Simulation summary

crystal, symmetry, theory, result
InSc5, P-62m, PET-OMat-S (machine-learned potential), cell volume (6 atoms) 143.7 Å³
α-MgLiN, F-43m, r2SCAN meta-GGA, unit cell volume (Z = 4) 122.8 Å³
WRu2Ta3, P4/mmm, r2SCAN meta-GGA, unit-cell volume 96.57 Å³; number of atoms in the cell 6
Cu4RhMo, F-43m, SevenNet-l3i5 (machine-learned potential), cell volume 299.8 Å³; number of formula units Z 4